Simulation summary

PBEsol run on cubic ZrRu₂Sn (space group Fm3̄m) finished: lowest optical phonon at the zone centre (negative if imaginary) = 188.4 cm⁻¹, mean linear thermal expansion coefficient at 300 K = 6.903 10⁻⁶/K, mean Grüneisen parameter at 300 K = 1.855, heat capacity at constant pressure at 300 K = 95.08 J/(mol K), entropy at 298.15 K = 123.44 J/(mol K)
PBEsol run on cubic V₃Mo (space group Fm3̄m) finished: lowest optical phonon at the zone centre (negative if imaginary) = 232.9 cm⁻¹, mean linear thermal expansion coefficient at 300 K = 7.173 10⁻⁶/K, mean Grüneisen parameter at 300 K = 1.604, heat capacity at constant pressure at 300 K = 96.08 J/(mol K), entropy at 298.15 K = 111.32 J/(mol K)
PET-OMAD-S (machine-learned potential) run on tetragonal ScAgSe₂ (space group P4̄2₁m) finished: lowest optical phonon at the zone centre (negative if imaginary) = 53.20 cm⁻¹, mean linear thermal expansion coefficient at 300 K = 13.45 10⁻⁶/K, thermal expansion coefficient across the c axis at 300 K = 28.03 10⁻⁶/K, thermal expansion coefficient along the c axis at 300 K = -15.71 10⁻⁶/K, mean Grüneisen parameter at 300 K = 1.307, heat capacity at constant pressure at 300 K = 97.16 J/(mol K)
r2SCAN run on tetragonal ordered InAs₀.₂₅Sb₀.₇₅ (space group P4̄m2) finished: lowest optical phonon at the zone centre (negative if imaginary) = 38.16 cm⁻¹, mean linear thermal expansion coefficient at 300 K = 5.838 10⁻⁶/K, mean Grüneisen parameter at 300 K = 0.681, heat capacity at constant pressure at 300 K = 48.34 J/(mol K), entropy at 298.15 K = 84.94 J/(mol K)
PET-OMAD-S (machine-learned potential) run on MgZrO3 (space group R3c) finished: lowest optical phonon at the zone centre (negative if imaginary) = 189.8 cm⁻¹, mean linear thermal expansion coefficient at 300 K = 8.042 10⁻⁶/K, mean Grüneisen parameter at 300 K = 1.312, heat capacity at constant pressure at 300 K = 97.00 J/(mol K), entropy at 298.15 K = 85.10 J/(mol K)
PBEsol run on cubic Ba₂ScSnO₆ (space group Fm3̄m) finished: lowest optical phonon at the zone centre (negative if imaginary) = 83.19 cm⁻¹, mean linear thermal expansion coefficient at 300 K = 9.069 10⁻⁶/K, mean Grüneisen parameter at 300 K = 1.504, heat capacity at constant pressure at 300 K = 218.0 J/(mol K), entropy at 298.15 K = 259.8 J/(mol K)
PET-OMAD-S (machine-learned potential) run on tetragonal ordered In₀.₇₅Al₀.₂₅As (space group I4̄2m) finished: lowest optical phonon at the zone centre (negative if imaginary) = 51.59 cm⁻¹, mean linear thermal expansion coefficient at 300 K = 4.388 10⁻⁶/K, mean Grüneisen parameter at 300 K = 0.510, heat capacity at constant pressure at 300 K = 46.96 J/(mol K), entropy at 298.15 K = 74.06 J/(mol K)
PET-OMAD-S (machine-learned potential) run on CuBS2 (space group P21) finished: lowest optical phonon at the zone centre (negative if imaginary) = 93.83 cm⁻¹, mean linear thermal expansion coefficient at 300 K = 15.02 10⁻⁶/K, mean Grüneisen parameter at 300 K = 1.429, heat capacity at constant pressure at 300 K = 80.64 J/(mol K), entropy at 298.15 K = 91.60 J/(mol K)
PET-OMAD-S (machine-learned potential) run on ScAlN2 (space group P4/nmm) finished: lowest optical phonon at the zone centre (negative if imaginary) = 166.2 cm⁻¹, mean linear thermal expansion coefficient at 300 K = 9.816 10⁻⁶/K, thermal expansion coefficient across the c axis at 300 K = 12.21 10⁻⁶/K, thermal expansion coefficient along the c axis at 300 K = 5.025 10⁻⁶/K, mean Grüneisen parameter at 300 K = 2.079, heat capacity at constant pressure at 300 K = 73.44 J/(mol K)
r2SCAN run on cubic Sr₃PCl₃ (space group Pm3̄m) finished: lowest optical phonon at the zone centre (negative if imaginary) = 67.23 cm⁻¹, mean linear thermal expansion coefficient at 300 K = 12.44 10⁻⁶/K, mean Grüneisen parameter at 300 K = 1.089, heat capacity at constant pressure at 300 K = 169.40 J/(mol K), entropy at 298.15 K = 273.28 J/(mol K)
PBEsol run on HfZr2GeO8 (space group C2/m) finished: lowest optical phonon at the zone centre (negative if imaginary) = 73.76 cm⁻¹, mean linear thermal expansion coefficient at 300 K = 3.380 10⁻⁶/K, mean Grüneisen parameter at 300 K = 0.791, heat capacity at constant pressure at 300 K = 230.0 J/(mol K), entropy at 298.15 K = 224.0 J/(mol K)
PET-OMAD-S (machine-learned potential) run on orthorhombic ordered Sc₀.₆In₀.₄N (space group Immm) finished: lowest optical phonon at the zone centre (negative if imaginary) = 111.0 cm⁻¹, mean linear thermal expansion coefficient at 300 K = 10.09 10⁻⁶/K, mean Grüneisen parameter at 300 K = 2.018, heat capacity at constant pressure at 300 K = 40.72 J/(mol K), entropy at 298.15 K = 39.22 J/(mol K)